La2ScGa2 [No. 71] / HSE06 hybrid DFT / cell volume 272.8 Å³ / number of formula units Z 2 / volume per atom 27.28 Å³
Cd3S2Se [No. 164] / MACE-MPA-0+D3(BJ) (machine-learned potential) / unit-cell volume 125.4 Å³ / number of formula units Z 1 / volume per atom 20.90 Å³
MnGa [No. 63] / PET-OMat-S (machine-learned potential) / conventional cell volume 113.2 Å³ / number of formula units Z 4 / volume per atom 14.15 Å³
Th2Cu [I4/mcm] / SevenNet-0 (machine-learned potential) / conventional cell volume 306.9 Å³ / number of formula units Z 4
Ga7NP6 [No. 119] / r2SCAN+rVV10 / unit cell volume (Z = 2) 521.1 Å³
MoAuAl [I4mm] / WC / unit cell volume 94.02 Å³ / number of atoms in the cell 6
BaCuZnIn [No. 160] / r2SCAN meta-GGA / unit cell volume (hexagonal axes) 314.3 Å³ / number of atoms in the cell 12 / volume per atom 26.20 Å³
Hf8Ru3Zn [P4/mmm] / r2SCAN meta-GGA / cell volume V 224.8 Å³ / number of atoms in the cell 12 / volume per atom 18.74 Å³
TiZr5C3 [R3] / r2SCAN+SOC / volume of the conventional unit cell (hexagonal axes) 453.6 Å³ / number of formula units Z 3
AgAuP2O6 [No. 5] / DFT (PBE) / cell volume (Z = 4) 863.2 Å³ / volume per atom 21.58 Å³
CsVN2 [No. 227] / B3LYP / cell volume V (Z = 8) 587.1 Å³
TiAu2Al [No. 123] / DFT (PBEsol) / unit cell volume (4 atoms) 64.65 Å³ / volume per atom 16.16 Å³
SrAuBi [No. 194] / DFT (PBEsol) / conventional cell volume 175.4 Å³ / number of atoms in the cell 6
CuZn2Al [Pmm2] / optB88-vdW / cell volume 56.96 Å³ / number of formula units Z 1
Sn2Si2SO7 [No. 8] / SevenNet-l3i5 (machine-learned potential) / conventional cell volume (24 atoms) 327.4 Å³
Nb5Ag [No. 123] / TM / conventional cell volume 106.6 Å³ / number of formula units Z 1 / volume per atom 17.77 Å³
Ti5C2N3 [No. 166] / r2SCAN meta-GGA / volume of the conventional unit cell (hexagonal axes) 293.3 Å³ / number of atoms in the cell 30
Hf8C5 [No. 166] / DFT (PBE) / conventional cell volume (hexagonal axes) 597.4 Å³ / number of formula units Z 3
ThIrSb3 [No. 57] / r2SCAN meta-GGA / unit cell volume (40 atoms) 1002 Å³
Ni3Li [Pm-3m] / SCAN+rVV10 / unit cell volume 41.26 Å³ / number of formula units Z 1 / volume per atom 10.31 Å³
TiVO4 [No. 31] / r2SCAN+U / unit cell volume 135.5 Å³ / number of atoms in the cell 12 / volume per atom 11.29 Å³
Pd7Ni5 [No. 12] / r2SCAN meta-GGA / cell volume V 321.6 Å³ / number of atoms in the cell 24 / volume per atom 13.40 Å³
BiO(NO3) [No. 54] / optB86b-vdW / volume of the unit cell (Z = 4) 302.4 Å³
Ca5MgSSe5 [Cm] / PET-OMat-S+D3(BJ) (machine-learned potential) / conventional cell volume 575.8 Å³ / number of atoms in the cell 24
ThPt2 [No. 227] / MACE-MPA-0 (machine-learned potential) / unit cell volume 479.8 Å³ / number of formula units Z 8
Zn2SSe [No. 160] / DFT (PBEsol) / cell volume (hexagonal axes) 249.5 Å³ / number of formula units Z 3
Rb2VAs [P212121] / DFT (PBE) / cell volume V 694.2 Å³ / number of atoms in the cell 16
MnCo2 [No. 164] / DFT (PBEsol) / volume of the unit cell 29.98 Å³ / number of formula units Z 1
V3N5 [No. 63] / SevenNet-l3i5 (machine-learned potential) / unit-cell volume (32 atoms) 342.1 Å³
Pt2Cu3 [No. 166] / DFT (PBEsol) / unit cell volume (hexagonal axes) 196.4 Å³ / number of atoms in the cell 15 / volume per atom 13.09 Å³
La6Mg5In [No. 65] / r2SCAN meta-GGA / unit cell volume 752.6 Å³ / number of atoms in the cell 24 / volume per atom 31.36 Å³
NaTl2Cu2F6 [No. 12] / r2SCAN meta-GGA / cell volume (Z = 2) 352.4 Å³